Simulation summary

orthorhombic Si3Sn (Pmmn, orthorhombic) (ε_biax = -2.25% in the (010) plane) was studied in DFT-PBEsol, where its lowest q = 0 optical phonon frequency ν_opt (minus sign if imaginary) equals 66.57 1/cm.
trigonal AlGa2InSb4 (P3m1, trigonal) was studied in DFT-r2SCAN, where its lowest q = 0 optical phonon frequency ν_opt (minus sign if imaginary) equals 32.59 1/cm, its average lattice thermal conductivity at 300 K equals 15.97 W m⁻¹ K⁻¹, its basal-plane (⊥ c) lattice thermal conductivity at T = 300 K equals 18.05 W m⁻¹ K⁻¹ and its directionally averaged lattice thermal conductivity at 300 K without isotope scattering equals 16.19 W m⁻¹ K⁻¹.
rhombohedral HgPb3Te4 (R-3m, rhombohedral) was studied in DFT-PBEsol, where its lowest q = 0 optical phonon frequency ν_opt (minus sign if imaginary) equals 37.69 1/cm.
BaMgAg2V2O8 (P-3) (+2.25% uniaxial strain along [1-100], other dimensions held) was studied in DFT-HSE06, where its lowest q = 0 optical phonon frequency ν_opt (minus sign if imaginary) equals 33.57 1/cm.
rhombohedral graphite (C) (R-3m, rhombohedral) was studied in BEEF-vdW (remark: doubtful: it relaxed to a cell whose proportions differ from the given one's by over 8%), where its lowest q = 0 optical phonon frequency ν_opt (minus sign if imaginary) equals 859.8 1/cm.
Within DFT-HSE06, NiAlGe (F-43m) is found to have a lowest q = 0 optical phonon frequency ν_opt (minus sign if imaginary) of 211.7 1/cm.
Within DFT-r2SCAN, tetragonal AlGaN5Sc3 (I4mm, tetragonal) is found to have a lowest q = 0 optical phonon frequency ν_opt (minus sign if imaginary) of 55.33 1/cm.
Within DFT-PBEsol, tetragonal F5HgK2 (P4/mmm, tetragonal) is found to have a lowest q = 0 optical phonon frequency ν_opt (minus sign if imaginary) of -61.90 1/cm.